First-principles data

compound  symmetry  functional  unit cell volume (hexagonal axes) [Å³]  number of formula units Z
MgLa2SnO6  R-3  r²SCAN  386.8  3